Simulation summary

| Crystal | Symmetry | Functional | Remark | Magnetization M [μ_B/atom] |
|---|---|---|---|---|
| BaGd2O2F4 | P-3m1 | DFT-PBE | - | 0.0 |
| LaCrO4 | P6222 | r²SCAN+U | - | 0.2 |
| orthorhombic Y3Ru2Ge3 | Cmcm, orthorhombic | DFT (r2SCAN) | - | 0.0 |
| cubic ThRu2 | Fd-3m, cubic | r²SCAN+rVV10 | the magnetic order is undecided | 0.1 |